compound; symmetry; system; theory; remark; result
orthorhombic ScHf2Ge3 (scandium hafnium germanide); Pnma; (001) facet; DFT-r2SCAN; -; surface energy 1.28 J/m2
tetragonal Mg5AlSn4 intermetallic; P4/mmm; -; DFT-r2SCAN; -; "interband ε2 (0.5 eV) 69; interband ε2 (0.75 eV) 44; interband ε2 (1 eV) 21; interband ε2 (1.25 eV) 11; interband ε2 (1.5 eV) 8.0; interband ε2 (2 eV) 32"
orthorhombic Ba2Rh5Sb4 (barium rhodium antimonide); Fmmm; -; DFT-r2SCAN; -; "interband ε2 (3 eV) 8.6; interband ε2 (5 eV) 6.9"
monoclinic Zn2Ti3O8 (zinc titanium oxide); C2/m; neutral vacancy on the titanium sublattice (site 1 of 2), supercell size: 26 atoms; r²SCAN+D3(BJ); doubtful: the cell, or its vacuum, may be too small for this result; "calculated widest gap near the Fermi level 1.575 eV; calculated gap between filled and empty levels 0.000 eV"
Cu6ZnO8; Fm-3m; -; DFT-HSE06; -; calculated gap of one spin 1.98 eV
polar orthorhombic HfO2; Pca21; interstitial hydrogen paired with the oxygen self-interstitial; DFT-r2SCAN; -; "binding energy (positive if they attract) (H_i(+1) + O_i(0) → H_i–O_i(+1)) 0.06 eV; binding energy (positive if they attract) (H_i(+1) + O_i(-2) → H_i–O_i(-1)) 0.81 eV; binding energy (positive if they attract) (H_i(-1) + O_i(-2) → H_i–O_i(-3)) 0.40 eV"
orthorhombic Zn2BeO3 (zinc beryllium oxide); Imm2; T = 600 K; DFT-r2SCAN; -; "lattice thermal conductivity 9.8 W/(m K); isotopically pure lattice thermal conductivity 10 W/(m K); lattice thermal conductivity in 100 nm grains 7.0 W/(m K); lattice thermal diffusivity 2.6 mm²/s; isochoric heat capacity 3.80 MJ/(m³ K); heat capacity weighted anharmonic linewidth percent of frequency 2.7"
rhombohedral Ba4HfO6 (barium hafnium oxide); R-3c; -; r²SCAN+rVV10; -; bulk modulus 88 GPa